r2SCAN meta-GGA run on yttrium gold zinc silicide (Y₂Au₄ZnSi₃) in #115 finished: d_NN(Au–Si) = 2.38 Å, d_NN(Au–Zn) = 2.55 Å, d_NN(Y–Si) = 3.17 Å
r2SCAN+rVV10 run on calcium yttrium telluride (Ca₄YTe₅) in #139 finished: d_NN(Y–Te) = 3.10 Å, d_NN(Ca–Te) = 3.14 Å
r2SCAN meta-GGA run on GaP₃O₉ in #9 finished: d_NN(P–O) = 1.48 Å, d_NN(Ga–O) = 1.94 Å
r2SCAN+rVV10 run on manganese titanium sulfide (MnTi₄S₈) in #164 finished: d_NN(Ti–S) = 2.39 Å, d_NN(Mn–S) = 2.50 Å
r2SCAN+U+rVV10 run on MoBr₃Cl in #12 finished: d_NN(Mo–Cl) = 2.48 Å, d_NN(Mo–Br) = 2.50 Å
r2SCAN+rVV10 run on mercury bismuth antimonide (HgBiSb) in #107 finished: d_NN(Bi–Sb) = 3.01 Å, d_NN(Hg–Hg) = 3.16 Å
r2SCAN meta-GGA run on calcium lanthanum aluminum oxide (CaLaAlO₄) in #107 finished: d_NN(Al–O) = 1.86 Å, d_NN(Ca–O) = 2.34 Å, d_NN(La–O) = 2.37 Å
r2SCAN meta-GGA run on Th₃Sb₂N₂ in #12 finished: d_NN(Th–N) = 2.34 Å, d_NN(Th–Sb) = 3.15 Å